Calculated properties

Q: What does r²SCAN with HSE06 band edges give for the point defect Ti(Nb) in rhombohedral Li4TaNb3O12 in R3, #146 (site at 0 0 0.86, multiplicity 3, Wyckoff letter a)?
A: The number of unpaired electrons (q = +3) is 0.00, the number of unpaired electrons (q = +2) is 1 and the number of unpaired electrons (q = -1) is 0.00.

Task: estimate the r²SCAN+rVV10 with HSE06 band edges result for the point defect N(Se) in orthorhombic MgHg2Se3 in Imm2, #44 (on the 2b lattice site at 0, 0.5, 0.27) (remark: further charges may be stable).
Answer: number of unpaired electrons (q = +3) 0.00, number of unpaired electrons (q = +2) 1 and number of unpaired electrons (q = -1) 0.00

Q: What does r²SCAN with HSE06 band edges give for the point defect Vac(O) in M'-type LuTaO4 (4g site at (0.27, 0.43, -0.0)) (remark: further charges may be stable)?
A: The number of unpaired electrons (q = +2) is 0.00, the number of unpaired electrons (q = 0) is 0.00, the number of unpaired electrons (q = -1) is 1 and the number of unpaired electrons (q = -2) is 0.00.

Task: estimate the r²SCAN+rVV10 with HSE06 band edges result for the point defect Vac(S) in rhombohedral GaS in R-3m, #166.
Answer: number of unpaired electrons (q = 0) 0.00, number of unpaired electrons (q = -1) 1 and number of unpaired electrons (q = -2) 0.00

Task: estimate the r²SCAN+rVV10 with HSE06 band edges result for the point defect F(Se) in rhombohedral MgAl2Se4 in R-3m, #166 (Wyckoff site 6c, atomic coordinates 0, 0, 0.3).
Answer: number of unpaired electrons (q = +1) 0.00, number of unpaired electrons (q = 0) 1 and number of unpaired electrons (q = -1) 0.00

Task: estimate the r²SCAN with HSE06 band edges result for Ga on Sn's site in Ba3Sn2 in P43212.
Answer: number of unpaired electrons (q = +1) 2, number of unpaired electrons (q = 0) 1 and number of unpaired electrons (q = -1) 0.00

Q: What does r²SCAN with HSE06 band edges give for the point defect N(S) in monoclinic Cu2CdGeSeS3 in Cm, #8 (site at 0.89 0 0.75, multiplicity 2, Wyckoff letter a)?
A: The number of unpaired electrons (q = 0) is 1 and the number of unpaired electrons (q = -1) is 0.00.

Q: What does r²SCAN with HSE06 band edges give for the point defect Vac(O) in rhombohedral Li7NbO6 in R3, #146 (on the 9b lattice site at 0.05, 0.68, 0.1) (remark: The perfect crystal gains by a distortion that a defect or a carrier set off in another calculation, so it is probably unstable at 0 K, and these numbers are for the undistorted form)?
A: The number of unpaired electrons (q = +2) is 0.00, the number of unpaired electrons (q = +1) is 1 and the number of unpaired electrons (q = -1) is 1.

Q: What does r²SCAN+rVV10 with HSE06 band edges give for the point defect Li(Zn) in tetragonal Mg2CdZnSe4 in I-42m, #121?
A: The number of unpaired electrons (q = +1) is 0.00, the number of unpaired electrons (q = 0) is 1 and the number of unpaired electrons (q = -1) is 0.00.

Task: estimate the r²SCAN+rVV10 with HSE06 band edges result for Te on Cd's site in HgCd7Te8 in F-43m (site 24g at 0.0 0.25 0.25) (remark: further charges may be stable).
Answer: number of unpaired electrons (q = +2) 0.00, number of unpaired electrons (q = +1) 1 and number of unpaired electrons (q = 0) 0.00

Task: estimate the r²SCAN with HSE06 band edges result for vanadium on the zinc site in triclinic BiZn2VO6 in P-1, #2 (Wyckoff 2i, at 0.28 0.39 0.67 in direct coordinates).
Answer: number of unpaired electrons (q = +3) 0.00, number of unpaired electrons (q = +2) 1, number of unpaired electrons (q = +1) 2, number of unpaired electrons (q = 0) 3 and number of unpaired electrons (q = -1) 4

Task: estimate the r²SCAN with HSE06 band edges result for the point defect Li(Ca) in double perovskite Ca3WO6 (site at 0 0 0, multiplicity 2, Wyckoff letter a) (remark: further charges may be stable).
Answer: number of unpaired electrons (q = +3) 0.00, number of unpaired electrons (q = 0) 1 and number of unpaired electrons (q = -1) 0.00

Task: estimate the r²SCAN with HSE06 band edges result for the point defect K(Ba) in triclinic Na2Ba2UO2S4 in P-1, #2 (remark: further charges may be stable).
Answer: number of unpaired electrons (q = 0) 1 and number of unpaired electrons (q = -1) 0.00

Q: What does r²SCAN with HSE06 band edges give for the point defect La(i) in rhombohedral La6WO12 in R-3, #148 (remark: further charges may be stable)?
A: The number of unpaired electrons (q = +3) is 0.00, the number of unpaired electrons (q = +2) is 1 and the number of unpaired electrons (q = 0) is 1.

Q: What does r²SCAN with HSE06 band edges give for N on O's site in AgAlO2 in Pna21 (site 4a at 0.12 0.17 0.44)?
A: The number of unpaired electrons (q = 0) is 1 and the number of unpaired electrons (q = -1) is 0.00.

Task: estimate the r²SCAN with HSE06 band edges result for the point defect Sc(Ta) in double perovskite Ba2ScTaO6 (remark: further charges may be stable).
Answer: number of unpaired electrons (q = 0) 0.00, number of unpaired electrons (q = -1) 1 and number of unpaired electrons (q = -2) 0.00

Q: What does r²SCAN with HSE06 band edges give for the point defect Mg(Sc) in orthorhombic Sc2SeS2 in Immm, #71 (remark: further charges may be stable)?
A: The number of unpaired electrons (q = 0) is 1 and the number of unpaired electrons (q = -1) is 0.00.

Q: What does r²SCAN with HSE06 band edges give for the point defect C(O) in B1 MgO?
A: The number of unpaired electrons (q = +4) is 0.00, the number of unpaired electrons (q = +2) is 0.00, the number of unpaired electrons (q = 0) is 2, the number of unpaired electrons (q = -1) is 1 and the number of unpaired electrons (q = -2) is 0.00.

Q: What does r²SCAN with HSE06 band edges give for the point defect S(O) in witherite (BaCO3) (Wyckoff site 4c, atomic coordinates 0.09, 0.25, 0.6) (remark: further charges may be stable)?
A: The number of unpaired electrons (q = +1) is 1 and the number of unpaired electrons (q = 0) is 0.00.

Q: What does r²SCAN+rVV10 with HSE06 band edges give for the point defect Al(Si) in orthorhombic SiSeS in Cmmm, #65 (remark: further charges may be stable)?
A: The number of unpaired electrons (q = 0) is 1 and the number of unpaired electrons (q = -1) is 0.00.

Q: What does r²SCAN with HSE06 band edges give for the point defect La(i) in tetragonal La2Pd2O5 in P4_2/m, #84 (remark: further charges may be stable)?
A: The number of unpaired electrons (q = +3) is 0.00, the number of unpaired electrons (q = +2) is 1 and the number of unpaired electrons (q = +1) is 0.00.

Task: estimate the r²SCAN with HSE06 band edges result for Ba on Mg's site in Ba2Mg3F10 in C2/m (site 4i at 0.43 0 0.55).
Answer: number of unpaired electrons (q = +1) 1 and number of unpaired electrons (q = 0) 0.00

Q: What does r²SCAN+rVV10 with HSE06 band edges give for Br on S's site in r-BS in R-3m?
A: The number of unpaired electrons (q = +1) is 0.00 and the number of unpaired electrons (q = 0) is 1.

Q: What does r²SCAN with HSE06 band edges give for the point defect Sc(Ba) in monoclinic BaSc2Si3O10 in P2_1/m, #11?
A: The number of unpaired electrons (q = +1) is 0.00, the number of unpaired electrons (q = 0) is 1, the number of unpaired electrons (q = -2) is 1 and the number of unpaired electrons (q = -3) is 0.00.

Q: What does r²SCAN with HSE06 band edges give for Cr on Mg's site in Mg4CdS5 in I-4m2 (site 4e at 0 0 0.4)?
A: The number of unpaired electrons (q = +2) is 2, the number of unpaired electrons (q = +1) is 3, the number of unpaired electrons (q = 0) is 4 and the number of unpaired electrons (q = -1) is 5.

Task: estimate the r²SCAN with HSE06 band edges result for Si vacancy in FeSi4As4 in P1 (site 1a at 0.24 0.35 0.44) (remark: further charges may be stable).
Answer: number of unpaired electrons (q = +1) 1, number of unpaired electrons (q = -1) 1 and number of unpaired electrons (q = -3) 1

Q: What does r²SCAN+rVV10 with HSE06 band edges give for the point defect Cl(O) in monoclinic PdSeO3 in C2/m, #12 (Wyckoff 4i, at 0.11 0 0.87 in direct coordinates) (remark: further charges may be stable)?
A: The number of unpaired electrons (q = +1) is 0.00 and the number of unpaired electrons (q = 0) is 1.

Task: estimate the r²SCAN+rVV10 with HSE06 band edges result for Ta on W's site in I-Cu2WS4 in I-42m (remark: further charges may be stable).
Answer: number of unpaired electrons (q = 0) 1 and number of unpaired electrons (q = -1) 0.00

Task: estimate the r²SCAN with HSE06 band edges result for the point defect Vac(Cd) in orthorhombic Cd2ZnS3 in Imm2, #44 (remark: further charges may be stable).
Answer: number of unpaired electrons (q = +2) 0.00, number of unpaired electrons (q = -1) 1 and number of unpaired electrons (q = -2) 0.00

Q: What does r²SCAN with HSE06 band edges give for N on S's site in Bi3In5S12 in C2/m (site 4i at 0.19 0 0.35)?
A: The number of unpaired electrons (q = +3) is 2 and the number of unpaired electrons (q = -1) is 0.00.

Task: estimate the r²SCAN with HSE06 band edges result for the point defect Nb(Hf) in monoclinic Sr2Hf3O8 in C2/m, #12 (4h site at (0, 0.26, 0.5)).
Answer: number of unpaired electrons (q = +1) 0.00, number of unpaired electrons (q = 0) 1, number of unpaired electrons (q = -1) 2 and number of unpaired electrons (q = -2) 3

Task: estimate the r²SCAN with HSE06 band edges result for Nb on Zr's site in Ca2Zr3O8 in C2/m (site 4h at 0 0.26 0.5).
Answer: number of unpaired electrons (q = +1) 0.00, number of unpaired electrons (q = 0) 1 and number of unpaired electrons (q = -1) 2